DFT results

Within DFT (LDA), Ti2RhAl2 (R3m, #160) is found to have a DOS near E_F (about ±0.2 eV) of 0.910 states/eV per atom. Ni5InTe (P4/mmm, #123) was studied in DFT-HSE06, where its DOS near E_F (about ±0.2 eV) equals 0.398 states/eV per atom, its polycrystalline shear modulus in the Voigt-Reuss-Hill approximation equals 42.48 GPa, its Young's modulus (Voigt–Reuss–Hill average) equals 116.4 GPa, its elastic modulus C11 equals 185.1 GPa, its elastic modulus C12 equals 114.6 GPa and its elastic modulus C13 equals 140.5 GPa.